* Rb3Rh2H9 (P63/mmc): r²SCAN shifted to the HSE06 gap refractive index at 589 nm (E ⊥ c) 1.75, refractive index at 589 nm for light polarized along c 1.97
* LaInTe2 (R3m), -2% strain applied along the [11-20] axis: r2SCAN meta-GGA wavenumber of the lowest-lying optical phonon at the Brillouin zone centre (negative if imaginary) 42.22 cm^-1, orientationally averaged electronic relative permittivity εr,∞ 9.603, long-wavelength index of refraction (isotropic average) 3.099
* Mg4InSn4 (I4/m): r2SCAN meta-GGA 5p-projected electron count per Sn site in the occupied bands 3.0, centre of gravity of the occupied Sn 5p states with respect to the Fermi energy -2.82 eV
* (131)-oriented Na2Hf3Te6 surface (C2/m): r²SCAN+rVV10 E_vac − EF 3.96 eV
* Fm-3m Ag(111) on R-3m YOF(0001): r²SCAN+rVV10 with HSE06 band edges (remark: this method failed a lab check: a barrier's change between two metals on one substrate) n-type Schottky barrier 3.08 eV, p-type Schottky barrier 3.58 eV
* (010)-oriented La2AuSn2 surface (C2/m), outermost layer La2AuSn2, subsurface La2AuSn2: r2SCAN meta-GGA E_vac − EF 3.45 eV
* V2FeNi5 (Pbam): r2SCAN meta-GGA on-site magnetic moment m_V 1.19 Bohr magnetons, on-site magnetic moment m_Fe -2.47 Bohr magnetons
* Sr3Cu2Ga7 (C2/m), Mn substituting for Cu, 1 in 6: r2SCAN meta-GGA density of states N(E) averaged over approximately EF ± 0.4 eV 0.367 states/eV per atom, spin polarization around the Fermi energy -3.07 %, net spin magnetic moment per cell 4.131 Bohr magnetons, largest local spin magnetic moment μ_spin 3.975 Bohr magnetons